DFT results

- monoclinic Li2AcAlTe2SeS (Cm): DFT-r2SCAN hole effective mass (harmonic mean over directions) 0.642 m₀, frequency of the highest optical mode at Γ in the computed cell 434.3 cm-1, alloy formation enthalpy from the Cm parent compounds Li2AcAlSe3S and Li2AcAlTe3S 6.649 meV atom⁻¹
- orthorhombic C3H5N3O8 (Cmc21): rVV10 (remark: doubtful) hole effective mass (harmonic mean over directions) 7.589 m₀